NbCu<sub>2</sub>NaS<sub>4</sub> in Ama2 / r2SCAN+rVV10 / unit cell volume (Z = 4): 722.9 Å³
AgCuTi<sub>4</sub> in Cmmm / r2SCAN / unit cell volume: 194.2 Å³ / number of formula units Z: 2
YGa2 in P6/mmm / PET-OMAD-S (machine-learned potential) / unit cell volume: 60.53 Å³ / number of formula units Z: 1 / volume per atom: 20.18 Å³
VBiCs<sub>2</sub>O<sub>6</sub> in Pnma / r2SCAN / unit cell volume: 804.4 Å³ / number of atoms in the cell: 40
InAgCa<sub>2</sub>Se<sub>4</sub> in I-42m / PBEsol / unit cell volume: 492.8 Å³ / number of atoms in the cell: 16 / volume per atom: 30.80 Å³
Pt<sub>2</sub>Mg in P-62m / PBEsol / unit cell volume (Z = 2): 91.44 Å³
Mg3NiAu2 in P4/mmm / PBEsol / unit cell volume: 96.41 Å³ / number of formula units Z: 1
NiAgF<sub>6</sub> in P-1 / r2SCAN+U / unit cell volume (Z = 1): 96.72 Å³
LiAlS2 in P-3m1 / SCAN+rVV10 / unit cell volume (Z = 1): 62.41 Å³
Mn<sub>2</sub>Tl<sub>3</sub>Br<sub>2</sub>Cl<sub>5</sub> in I4/mmm / r2SCAN+U+rVV10 / unit cell volume: 653.8 Å³ / number of atoms in the cell: 24
rhombohedral AlLaO<sub>3</sub> / BLYP / unit cell volume (hexagonal axes, 30 atoms): 348.9 Å³ / volume per atom: 11.63 Å³
WSiO<sub>5</sub> in Cc / r2SCAN / unit cell volume (28 atoms): 355.3 Å³ / volume per atom: 12.69 Å³
CoMnB<sub>2</sub> in Pmc2<sub>1</sub> / r2SCAN / unit cell volume: 64.20 Å³ / number of atoms in the cell: 8
AlOCl in Pmmn / HSE06+D3 / unit cell volume (Z = 2): 86.70 Å³
GaHf<sub>2</sub>N in R-3m / PET-OMat-S (machine-learned potential) / unit cell volume (hexagonal axes, Z = 3): 187.2 Å³
BiGaS<sub>4</sub> in Cmmm / SCAN+rVV10 / unit cell volume (Z = 2): 273.5 Å³